DFT results

compound & space group & functional & current weighted mean free path at 300 K [nm] & currents spin polarisation towards the majority [%] \\
\hline
Mn2Ga2Si & P-3m1 & GGA-PBEsol & 3.7 & 6 \\
Co2Ni & Cmcm & GGA-PBEsol & 64 & 93 \\